Simulation summary

We ran r2SCAN+U+rVV10 on Ag2Fe2Cl7 (space group P21, #4) and found that its cell volume is 526.0 Å³ and its number of formula units Z is 2.

When Tl3FBr2 (space group Immm, #71) is calculated with DFT (LDA), the cell volume (12 atoms) is 332.8 Å³.